DFT results

Q: What does r²SCAN+rVV10 give for RbNaAuAs in P2<sub>1</sub>/m?
A: The E<sub>f</sub> is -0.54 eV per atom.